[r2SCAN with HSE06 band edges] Ba2Si5N8 [#31], H_i center, in the growth that favours it most: midgap formation energy = 1.64 eV
[DFT (r2SCAN)] C15 TaV2 [Fd-3m]: Ta 5d partial density of states at the Fermi level per eV per Ta atom = 1.12, V 3d partial density of states at the Fermi level per eV per V atom = 1.52